Calculated properties

At the DFT (r2SCAN) level, InGd2CaN in P4/mmm shows a cell volume V of 116.1 Å³ and a number of atoms in the cell of 5.
At the DFT (PBEsol) level, ordered LiIn0.5Ga0.5Se2 in I-4 shows a cell volume V of 390.3 Å³ and a number of atoms in the cell of 16.
According to r²SCAN+rVV10, rutile zinc fluoride in P4_2/mnm has a cell volume V (Z = 2) of 68.40 Å³ and a volume per atom of 11.40 Å³.
According to DFT (PBE), Co5Ho2B4 in C2/m has a cell volume V of 255.2 Å³, a number of atoms in the cell of 22 and a volume per atom of 11.60 Å³.
According to SevenNet-0 (machine-learned potential), Li2BaNb2O7 in I4/mmm has a cell volume V of 302.9 Å³ and a number of formula units Z of 2.
According to r²SCAN+U+rVV10, Cs2CaCrI6 in C2/m has a cell volume V (Z = 2) of 843.6 Å³.
At the DFT (r2SCAN) level, Al3Co4Mn in Im-3m shows a cell volume V of 181.0 Å³, a number of atoms in the cell of 16 and a volume per atom of 11.31 Å³.
According to r²SCAN+rVV10, In2Ge2Te5 in P1 has a cell volume V of 2305 Å³ and a number of formula units Z of 8.
At the DFT (r2SCAN) level, W2Te3O15 in C2/c shows a cell volume V (Z = 4) of 959.2 Å³.
According to DFT (r2SCAN), Pd6LaSb4 in P-6m2 has a cell volume V (Z = 1) of 218.2 Å³ and a volume per atom of 19.84 Å³.
According to DFT (r2SCAN), BiMgK in Pnma has a cell volume V (12 atoms) of 383.2 Å³.
According to DFT (r2SCAN), MnSrN2 in P2_1/c has a cell volume V of 235.5 Å³, a number of formula units Z of 4 and a volume per atom of 14.72 Å³.
At the DFT (PBEsol) level, Li2WO3(TeO3) in P21/c shows a cell volume V (40 atoms) of 480.4 Å³.
According to PET-OMat-S (machine-learned potential), Sn4Mn4La3 in Immm (remark: not the ground state) has a cell volume V of 536.3 Å³ and a number of atoms in the cell of 22.
According to MACE-MPA-0 (machine-learned potential), Ti3Nb2Zn in Cmmm (remark: doubtful: it relaxed to a cell whose proportions differ from the given one's by over 8%) has a cell volume V (Z = 2) of 201.8 Å³.
At the DFT (r2SCAN) level, ScSr2SbO6 in Fm-3m shows a cell volume V of 524.6 Å³, a number of atoms in the cell of 40 and a volume per atom of 13.12 Å³.
According to DFT (r2SCAN), HgTi11B24 in R-3m has a cell volume V (hexagonal axes, 108 atoms) of 947.2 Å³.
According to optPBE-vdW, HfNi2Si2 in I4/mmm has a cell volume V (Z = 2) of 137.8 Å³.
At the DFT (PBEsol) level, yttrium oxide in R-3c shows a cell volume V (hexagonal axes) of 428.3 Å³, a number of formula units Z of 6 and a volume per atom of 14.28 Å³.
At the PET-OMAD-S (machine-learned potential) level, CrVO4-type gallium phosphate in Cmcm shows a cell volume V (24 atoms) of 249.3 Å³ and a volume per atom of 10.39 Å³.
According to DFT (r2SCAN), WIn2SrTe6 in P1 has a cell volume V of 1405 Å³ and a number of atoms in the cell of 40.
According to hybrid DFT (HSE06), SrCu4P2 in R-3m has a cell volume V (hexagonal axes, 21 atoms) of 335.3 Å³.
According to PET-OMAD-S (machine-learned potential), Cd3PbSeTe3 in R3m has a cell volume V (hexagonal axes, 24 atoms) of 849.7 Å³ and a volume per atom of 35.40 Å³.
At the PBEsol+D4 level, NaRbTeI6 in P312 shows a cell volume V (9 atoms) of 392.2 Å³ and a volume per atom of 43.58 Å³.